DFT results

K<sub>3</sub>BN<sub>2</sub> in No. 167 was studied in r²SCAN, where its electron mass (in the ab plane) equals 0.46 m_e and its electron mass (along c) equals 0.52 m_e.

Within r2SCAN+rVV10, YAuTe2 in Cm is found to have an electron mass (along b) of 0.32 m_e, an electron mass (along c) of 0.68 m_e and an electron mass (normal to the bc plane) of 26 m_e.